Computed values

Electrons in BaWO4 (space group Cmcm) was studied in r2SCAN + spin-orbit coupling, where its S at carrier concentration 1e+18 cm⁻³ and T = 900 K equals -679 μV/K, its S at carrier concentration 1e+19 cm⁻³ and T = 900 K equals -482 μV/K, its S at carrier concentration 1e+20 cm⁻³ and T = 900 K equals -294 μV/K and its S at carrier concentration 1e+21 cm⁻³ and T = 900 K equals -147 μV/K.
Mobile electrons in hexagonal Ca2CuZn2P3 (space group P6_3/mmc) was studied in HSE06 + spin-orbit coupling, where its S at carrier concentration 1e+18 cm⁻³ and T = 900 K equals -408 μV/K, its S at carrier concentration 1e+19 cm⁻³ and T = 900 K equals -519 μV/K, its S at carrier concentration 1e+20 cm⁻³ and T = 900 K equals -328 μV/K and its S at carrier concentration 1e+21 cm⁻³ and T = 900 K equals -145 μV/K.
Within HSE06 + spin-orbit coupling, p-type transport in orthorhombic CaY2F8 (space group Fmm2) (remark: The holes are so heavy that they may hop rather than move in bands, which the calculation assumes) is found to have a S at carrier concentration 1e+18 cm⁻³ and T = 900 K of 913 μV/K, a S at carrier concentration 1e+19 cm⁻³ and T = 900 K of 715 μV/K, a S at carrier concentration 1e+20 cm⁻³ and T = 900 K of 517 μV/K and a S at carrier concentration 1e+21 cm⁻³ and T = 900 K of 321 μV/K.
P-type transport in monoclinic Cu2ZrSeS2 (space group C2/m) was studied in r2SCAN + spin-orbit coupling (remark: The undoped crystal's own electrons and holes change the coefficient by 10 μV/K or more up to 10¹⁸ per cm³ at 600 K and up to 10¹⁹ at 900 K, and the second set's often at heavier doping and lower temperature too. Those values hang on the gap, and on giving electrons and holes the same relaxation time. r2SCAN usually makes a gap too narrow. HSE06 gives these bands a gap of 1.23 eV), where its S at carrier concentration 1e+19 cm⁻³ and T = 900 K equals 413 μV/K, its S at carrier concentration 1e+20 cm⁻³ and T = 900 K equals 303 μV/K and its S at carrier concentration 1e+21 cm⁻³ and T = 900 K equals 153 μV/K.
Within HSE06 + spin-orbit coupling, electrons in Rb2O2H2SeCl4 (space group Cmc21) is found to have a S at carrier concentration 1e+18 cm⁻³ and T = 900 K of -736 μV/K, a S at carrier concentration 1e+19 cm⁻³ and T = 900 K of -538 μV/K, a S at carrier concentration 1e+20 cm⁻³ and T = 900 K of -340 μV/K and a S at carrier concentration 1e+21 cm⁻³ and T = 900 K of -140 μV/K.
Within r2SCAN + spin-orbit coupling, mobile electrons in hexagonal Ba3Pt2ZrO9 (space group P6_3/mmc) (remark: The electrons are so heavy that they may hop rather than move in bands, which the calculation assumes) is found to have a S at carrier concentration 1e+18 cm⁻³ and T = 900 K of -851 μV/K, a S at carrier concentration 1e+19 cm⁻³ and T = 900 K of -653 μV/K, a S at carrier concentration 1e+20 cm⁻³ and T = 900 K of -455 μV/K and a S at carrier concentration 1e+21 cm⁻³ and T = 900 K of -258 μV/K.
Mobile electrons in monoclinic InSe2 (space group C2/m) was studied in r2SCAN + spin-orbit coupling (remark: The undoped crystal's own electrons and holes change the coefficient by 10 μV/K or more up to 10¹⁸ per cm³ at 600 K and up to 10¹⁹ at 900 K, and the second set's often at heavier doping and lower temperature too. Those values hang on the gap, and on giving electrons and holes the same relaxation time. r2SCAN usually makes a gap too narrow. HSE06 gives these bands a gap of 0.87 eV), where its S at carrier concentration 1e+18 cm⁻³ and T = 900 K equals -168 μV/K, its S at carrier concentration 1e+19 cm⁻³ and T = 900 K equals -314 μV/K, its S at carrier concentration 1e+20 cm⁻³ and T = 900 K equals -213 μV/K and its S at carrier concentration 1e+21 cm⁻³ and T = 900 K equals -107 μV/K.
Mobile electrons in monoclinic Li(NH3)B3H8 (space group Cc) was studied in HSE06 + spin-orbit coupling, where its S at carrier concentration 1e+18 cm⁻³ and T = 900 K equals -729 μV/K, its S at carrier concentration 1e+19 cm⁻³ and T = 900 K equals -531 μV/K, its S at carrier concentration 1e+20 cm⁻³ and T = 900 K equals -334 μV/K and its S at carrier concentration 1e+21 cm⁻³ and T = 900 K equals -145 μV/K.